DFT-r2SCAN run on La3Mg3Pd2In (space group P-62m) finished: width of hyperbolic range = 0.00 eV, mean interband ε2 from 800 to 2500 nm = 44